Simulation summary

r2SCAN run on ordered Mg0.5Zn0.5O (space group No. 122) finished: C_v(50 K) = 5.0 J/(mol K), C_v(100 K) = 14.0 J/(mol K), C_v(200 K) = 29.2 J/(mol K), C_v(298 K) = 37.8 J/(mol K), C_v(600 K) = 46.2 J/(mol K), C_v(1000 K) = 48.6 J/(mol K)
r2SCAN run on Tl4NpF10 (space group C2/m) finished: E_hull = 105 meV atom⁻¹, energy of cohesion = 4.01 eV per atom, D(E_F) = 0.10 per eV per atom, bare Sommerfeld coefficient = 3.6 mJ/(mol K²), density ρ = 7.82 g/cc, DFT+SOC formation energy = -2.532 eV per atom
PBEsol, harmonic run on Ni3NaO6 (space group No. 12) finished: ratio of upper to lower edge frequency of the lowest phonon band gap (PBEsol, 1 if no gap) = 1, E_ZPE from PBEsol phonons = 72.7 meV atom⁻¹, phonon entropy at 298 K calculated with the PBEsol functional = 166 J/(mol K), harmonic volumetric specific heat at 298 K calculated with PBEsol = 2.624 MJ/(m³·K)
r2SCAN run on Sr3Zn2Al2 (space group Pbcm) finished: E_hull = 43 meV atom⁻¹, energy of cohesion = 2.43 eV per atom, D(E_F) = 0.37 per eV per atom, bare Sommerfeld coefficient = 6.16 mJ/(mol K²), density ρ = 3.77 g/cc
r2SCAN run on Ba3InSi (space group C2/m) finished: E_hull = 102 meV atom⁻¹, energy of cohesion = 3.03 eV per atom, D(E_F) = 0.53 per eV per atom, bare Sommerfeld coefficient = 6.25 mJ/(mol K²), density ρ = 4.48 g/cc
r2SCAN+rVV10 run on Sn2PbPo3 (space group No. 71) finished: E_hull = 8 meV atom⁻¹, energy of cohesion = 3.10 eV per atom, D(E_F) = 0.009 per eV per atom, bare Sommerfeld coefficient = 0.12 mJ/(mol K²), density ρ = 8.55 g/cc, DFT+SOC formation energy = -0.115 eV per atom
r2SCAN run on Pt12Pd2B5 (space group No. 12) finished: E_hull = 55 meV atom⁻¹, energy of cohesion = 5.85 eV per atom, D(E_F) = 0.51 per eV per atom, bare Sommerfeld coefficient = 23.0 mJ/(mol K²), density ρ = 16.6 g/cc, DFT+SOC formation energy = -0.169 eV per atom
r2SCAN run on La2MgGeO6 (space group R-3) finished: C_v(50 K) = 32 J/(mol K), C_v(100 K) = 81 J/(mol K), C_v(200 K) = 156 J/(mol K), C_v(298 K) = 194 J/(mol K), C_v(600 K) = 233 J/(mol K), C_v(1000 K) = 243 J/(mol K)